formula & symmetry & case & functional & spin splitting of the conduction band edge (r2SCAN+G0W0) [eV] & VBM spin splitting from G0W0 with an r2SCAN starting point [eV] \\
\hline
delafossite CuFeO₂ & R3̄m, No. 166 & start: r²SCAN & G₀W₀@r²SCAN & 0.00 & 0.00 \\